DFT results

According to SevenNet-0 (machine-learned potential), Ni$_{3}$Mo (P6$_{3}$/mmc, No. 194) has a cell volume of 95.06 Å³ and a number of formula units Z of 2.
According to r²SCAN, InRh$_{3}$Ca$_{2}$ (R$\bar{3}$m, No. 166) has a cell volume (hexagonal axes) of 344.3 Å³ and a number of atoms in the cell of 18.
At the r²SCAN+U+rVV10 level, InMnK$_{2}$Cl$_{6}$ (P$\bar{1}$, No. 2) shows a cell volume of 544.6 Å³ and a number of formula units Z of 2.
At the r²SCAN level, NbAlO$_{4}$ (I4$_{1}$md, No. 109) shows a cell volume of 247.4 Å³ and a number of formula units Z of 4.